DFT results

AuAgC4N4 (space group P2/c, monoclinic) / GGA-PBEsol / unit cell volume: 391.7 Å³ / number of atoms in the cell: 20
CaWSe4 (calcium tungsten selenide) (space group I4_1/a, tetragonal) / PET-MAD-S 1.6 (machine-learned potential) / unit cell volume (Z = 4): 659.0 Å³
thallium niobate (TlNbO3) (space group P4mm, tetragonal) / vdW-DF-cx / unit cell volume: 68.75 Å³ / number of atoms in the cell: 5
Ti2TaWAl8 (space group Pm) / r²SCAN / unit cell volume: 186.5 Å³ / number of atoms in the cell: 12
intermetallic CuIn2Sn2 (space group C2/c, monoclinic) / PET-OMAD-S (machine-learned potential) / unit cell volume: 458.1 Å³ / number of formula units Z: 4
intermetallic Mn2Fe2Pd3 (space group Imm2, orthorhombic) / GGA-PBEsol (remark: doubtful) / unit cell volume: 177.4 Å³ / number of formula units Z: 2
V4Te3Se5 (space group Pm) / r²SCAN / unit cell volume: 258.7 Å³ / number of formula units Z: 1
Mg2Zr2N (space group P-3m1) / r²SCAN / unit cell volume: 95.25 Å³ / number of atoms in the cell: 5
intermetallic RuAgZn2 (space group P4/mmm, tetragonal) / MACE-MPA-0 (machine-learned potential) / unit cell volume (4 atoms): 58.68 Å³ / volume per atom: 14.67 Å³
CsCl-type ScAg / AM05 / unit cell volume (2 atoms): 38.89 Å³
KPdF3 (potassium palladium fluoride) (space group Pnma, orthorhombic) / HSE06 / unit cell volume: 310.4 Å³ / number of formula units Z: 4
Ge2SeTe (space group R-3m, rhombohedral) / GGA-PBE / unit cell volume (hexagonal axes): 298.3 Å³ / number of atoms in the cell: 12 / volume per atom: 24.85 Å³
Si5C2Ge2Sn (space group R3m) / r2SCAN+SOC / unit cell volume (hexagonal axes, 30 atoms): 526.2 Å³
CaY2O2 (calcium yttrium oxide) (space group I4/mmm, tetragonal) / GGA-PBEsol / unit cell volume: 254.4 Å³ / number of atoms in the cell: 10
SnSiO4 (space group Pmn2_1, orthorhombic) / LDA / unit cell volume (12 atoms): 115.4 Å³
ZnCoTe2O6 (space group P2_1/c, monoclinic) / GGA-PBEsol / unit cell volume: 233.8 Å³ / number of formula units Z: 2 / volume per atom: 11.69 Å³
K2NiPuO6 (potassium nickel plutonium oxide) (space group I4/mmm, tetragonal) / r2SCAN+U / unit cell volume (Z = 2): 258.2 Å³
intermetallic Ti5Pb3 (space group P6_3/mcm, hexagonal) / PET-OMat-S (machine-learned potential) / unit cell volume: 324.8 Å³ / number of atoms in the cell: 16
intermetallic PtPdZn4 (space group C2/m, monoclinic) / GGA-PBEsol / unit cell volume (12 atoms): 165.8 Å³ / volume per atom: 13.81 Å³
hexagonal GST (space group P-3m1, trigonal) / LDA / unit cell volume: 258.9 Å³ / number of atoms in the cell: 9
Ta3HfO8 (tantalum hafnium oxide) (space group Pmmm, orthorhombic) / GGA-PBEsol / unit cell volume: 142.7 Å³ / number of formula units Z: 1
ScPtGaAl (space group Cmc21) / GGA-PBEsol / unit cell volume: 268.6 Å³ / number of atoms in the cell: 16
YReNSeF2 (space group Immm) / r2SCAN+rVV10 / unit cell volume: 337.0 Å³ / number of formula units Z: 4
Nb4Ir (space group I4/m) / vdW-DF-cx / unit cell volume: 168.6 Å³ / number of atoms in the cell: 10 / volume per atom: 16.86 Å³